Simulation summary

With r2SCAN+rVV10, we obtain for In3Br4 [Pm-3m] an enthalpy of formation of -0.7 eV per atom. With r²SCAN, we obtain for ZrNi4Rh [F-43m] a lightness (L*) of 82, an a* of -4, a CIELAB b* (+ yellow, − blue) of 5 and a CIELAB chroma C* of 7. With a learned potential, on a structure that the potential relaxed and DFT didn't, we obtain for Ir2B3 [P63/mmc] a volume of the MLFF-optimized structure without DFT optimization of 9.94 Å^3/atom, a MLIP formation energy (MLIP-relaxed structure, no DFT relaxation) of -0.095 eV per atom and a MLIP energy above competing phases (MLIP-relaxed structure, no DFT relaxation) of 75 meV/atom. Calculations on W3S2Se2Te2 [P3m1] with LDA yield a calculated band gap of 0.6 eV.